Calculated properties

Crystal, Symmetry, System, Method, Remark, Result, experiment
CsScSiO4, F-43m, -, DD-r2SCANH with spin-orbit coupling, -, computed E_gap 8.0 eV, -
AlP (aluminum phosphide), F-43m, fixed AlAs cell, HSE06@PBE, -, computed smallest direct gap 3.125 eV, unstrained AlP (F-43m): smallest direct gap = 3.6 eV (298 K)
Pb2GeS3, P2_1/m, -, r2SCAN+rVV10, -, crystallographic density Dx 5.85 g/cc; cohesive energy Ec 3.76 eV atom⁻¹, -
HgMgSe2, R3m, -, PBE, -, cell volume per atom 29 Å^3/atom, -
La5Ru2Bi, I4/mcm, -, PBEsol, -, cell volume per atom 28 Å^3/atom, -
Rb2Pt3Se4, Fmmm, -, DD-r2SCANH with spin-orbit coupling, -, offset of the lowest direct gap above the band gap computed with DD-r²SCANH 0.18 eV, -
CaTi2Al14Si6, Fd-3m, "wavelength: 555, thickness: 10", PBEsol, -, lowest plasma energy Ep over electric-field directions 3.73 eV; ratio of the second-largest to the largest principal plasma energy 1; 555 nm reflectivity 77 %; −Re(ε)/Im(ε) at a wavelength of 555 nm 1.00; lightness L* 90; a* 1, -
SrMg2Bi2, P-3m1, -, PBEsol, -, a 4.792 angstrom; cell length c 7.886 angstrom; crystallographic density Dx 5.867 g/cc; average nearest-neighbor distance ⟨dNN⟩ 3.026 angstrom, -
Cs2Pd3Bi3, P-6m2, -, r2SCAN+rVV10, -, computed E_gap 0.0 eV, -
Tm2Hg4Cd2Zn, C2/m, -, r2SCAN, 4f moments left out, net spin moment 0.0 μB/atom, -
LiAgS, Cmme, -, PBEsol, -, crystallographic density Dx 4.65 g/cc, -
Ni2PdO4, Cmmm, -, r2SCAN+U, -, maximum altermagnetic spin splitting 0.57 eV; mean altermagnetic band splitting 0.092 eV; energy of the lowest non-altermagnetic order relative to the lowest altermagnetic order 0.6 meV per magnetic atom, -